ordered Sn0.125Si0.875 (space group No. 6), on the lattice of GeSi7 | HSE06 | calculated minimum vertical band gap: 0.399 eV